Simulation summary

Mn₂CoPd in P4/mmm, no. 123
functional: r2SCAN meta-GGA
interband ε2 (0.5 eV): 30
interband ε2 (0.75 eV): 26
interband ε2 (1 eV): 22
interband ε2 (1.25 eV): 19
interband ε2 (1.5 eV): 19
interband ε2 (2 eV): 14